{"formula": "Ti₂PtAl₃", "sg": "P3m1", "xc": "DFT-r2SCAN", "cell volume V [Å³]": 97.04, "number of atoms in the cell": 6}
{"formula": "SrZrP2O8", "sg": "P-3m1", "xc": "DFT-PBEsol", "cell volume V [Å³]": 167.7, "number of atoms in the cell": 12}